First-principles data

Compound  Space group  Case  Functional  Lattice thermal conductivity (a) [W/(m K)]  Lattice thermal conductivity (b) [W/(m K)]  Lattice thermal conductivity (c) [W/(m K)]
NaGdCl4  P-1  at 300 K  r²SCAN+rVV10  0.79  0.90  0.72